DFT results

[r2SCAN meta-GGA] orthorhombic Ga2Cu5Ba [Immm, #71]: atomic volume = 17.2 Å³ per atom
[PET-OMAD-S (machine-learned potential)] orthorhombic In2GeSTe2 [Fmm2, #42]: atomic volume = 25.5 Å³ per atom
[r2SCAN meta-GGA] monoclinic Cu4SrBa3O8 [Cm, #8], +3% biaxial strain parallel to (010): atomic volume = 16.6 Å³ per atom
[r2SCAN meta-GGA] monoclinic Ni2Co3Ta2 [C2/m, #12]: atomic volume = 12.5 Å³ per atom